Calculated properties

We ran r2SCAN on a (001) slab of ordered Mg0.5Zn0.5O (No. 141) (film thickness 8.5 Å) and found that its valence band maximum below the vacuum level is 4.6 eV. We ran rSCAN on a (001) slab of Ca3TaN3 (No. 63) (film thickness 12.7 Å) and found that its valence band maximum below the vacuum level is 3.3 eV. We ran r2SCAN+rVV10 on the (210) surface of Al4Sb3As (P-43m) (ending in Al over SbAs, from the bulk band edges) and found that its valence band maximum below the vacuum level is 5.0 eV. When a (10-11) slab of ZnPdF6 (No. 148) (half a layer of Zn termination above F, from the bulk band edges) is calculated with r2SCAN, the valence band maximum below the vacuum level is 9.9 eV. When a (001) slab of Ca3Ti2O7 (No. 139) (TiO2 termination above Ca, from the bulk band edges) is calculated with r2SCAN, the valence band maximum below the vacuum level is 6.2 eV. When the (102) surface of ZnTaO3 (P-1) (ending in O over O and Zn, from the bulk band edges) is calculated with HSE06, the valence band maximum below the vacuum level is 6.1 eV. We ran HSE06 on a (010) slab of gallium orthovanadate (GaVO4) (No. 63) (half a layer of Ga termination above 2 O, from the bulk band edges) and found that its valence band maximum below the vacuum level is 9.6 eV. When a (001) slab of Ba2GeTe2Se2 (No. 11) (Ba termination above Te, from the bulk band edges) is calculated with HSE06, the valence band maximum below the vacuum level is 4.0 eV. When a (0001) slab of PbGe(BO3)2 (No. 148) is calculated with r2SCAN, the valence band maximum below the vacuum level is 5.5 eV. We ran r2SCAN+U on a (001) slab of wolframite-type nickel(II) molybdate (O termination above O, from the bulk band edges) and found that its valence band maximum below the vacuum level is 8.2 eV. When a (11-20) slab of BeZn2Se2Te (No. 156) (film thickness 8.0 Å) is calculated with r2SCAN+D3(BJ), the valence band maximum below the vacuum level is 5.8 eV. We ran PBEsol on a 2D sheet of copper dichloride (CuCl2) (uniaxial strain of +2.4% in the sheet plane, transverse to the shortest primitive vector, no Poisson relaxation) and found that its valence band maximum below the vacuum level is 6.4 eV. When the (001) surface of BaCaFeF7 (P2/c) (ending in 3 F over Ba, from the bulk band edges) is calculated with r2SCAN+U, the valence band maximum below the vacuum level is 7.4 eV. We ran HSE06 on a (02-21) slab of Ba3SrIrO6 (No. 167) (O termination above BaSrO (out of BaSrO2) and O, from the bulk band edges) and found that its valence band maximum below the vacuum level is 3.1 eV. We ran HSE06 on a (010) slab of YScIn2N4 (No. 11) (film thickness 8.3 Å) and found that its valence band maximum below the vacuum level is 4.3 eV. We ran r2SCAN+rVV10 on the (010) surface of C3H12NNaO8P2 (P-1) (ending in O over H, from the bulk band edges) and found that its valence band maximum below the vacuum level is 7.1 eV. We ran r2SCAN on the (110) surface of Li5NbO5 (C2/m) (ending in half a plane of O over 2 Li, from the bulk band edges) and found that its valence band maximum below the vacuum level is 5.9 eV. When a (20-1) slab of Li2SeO4·H2O (No. 4) (2 H (out of O2H2) termination above O (out of O2H2), O, LiO, LiSe, H2O (out of O2H2), 2 O, 2 O (out of O2H2) and LiSe, from the bulk band edges) is calculated with r2SCAN, the valence band maximum below the vacuum level is 7.6 eV. When a (010) slab of MnSn(PO4)2 (No. 11) is calculated with r2SCAN+U, the valence band maximum below the vacuum level is 6.9 eV. When a (101) slab of FeSeS (No. 31) (Se termination above Fe, from the bulk band edges) is calculated with HSE06, the valence band maximum below the vacuum level is 5.4 eV. We ran HSE06 on the (0001) surface of SnS2 (R-3m) (ending in S over Sn, from the bulk band edges) and found that its valence band maximum below the vacuum level is 7.3 eV. As measured, SnS2 (P-3m1) has a surface ionisation energy of 6.44 eV (single crystal, 300 K, slight surface contamination, possible band bending, XPS). We ran r2SCAN on a (001) slab of Al2V2O7 (No. 15) (film thickness 4.8 Å) and found that its valence band maximum below the vacuum level is 5.3 eV. We ran r2SCAN+U on the (001) surface of NiTi2O5 (Cmcm) (ending in NiO over O, from the bulk band edges) and found that its valence band maximum below the vacuum level is 5.5 eV. We ran r2SCAN+D3(BJ)-ATM on a (010) slab of Cd2ZnSe3 (No. 44) (film thickness 12.6 Å) and found that its valence band maximum below the vacuum level is 5.9 eV. We ran HSE06 on a (01-1) slab of Sm(NH2SO3)3·2H2O (No. 2) (O (out of HO) termination above H, H (out of HO) and O, from the bulk band edges) (remark: 4f levels left out) and found that its valence band maximum below the vacuum level is 8.9 eV. We ran N12 on a (110) slab of ordered Cd0.5Zn0.5S (No. 26) (film thickness 6.8 Å) and found that its valence band maximum below the vacuum level is 5.9 eV. When a (01-1) slab of Nb2S9 (No. 2) (3 S termination above S, from the bulk band edges) is calculated with HSE06, the valence band maximum below the vacuum level is 5.6 eV. When the (110) surface of Ca5TeSe4 (I4/m) (ending in CaSe over CaSe and CaSe, from the bulk band edges) is calculated with r2SCAN+rVV10, the valence band maximum below the vacuum level is 4.8 eV. We ran vdW-DF-cx on a 2D sheet of titanium trisulphide (TiS3) (No. 63) (layer count 3) and found that its valence band maximum below the vacuum level is 5.4 eV. When a (101) slab of InAsS3 (No. 62) (As termination above S and S, from the bulk band edges) is calculated with r2SCAN+rVV10, the valence band maximum below the vacuum level is 5.5 eV. When a (10-14) slab of gadolinium orthoaluminate (GdAlO3) (No. 167) (O termination above GdAlO, from the bulk band edges) is calculated with HSE06, the valence band maximum below the vacuum level is 7.9 eV. When a (100) slab of Ca3In2As4 (No. 58) (half a layer of Ca termination above In, from the bulk band edges) is calculated with r2SCAN+rVV10, the valence band maximum below the vacuum level is 3.6 eV.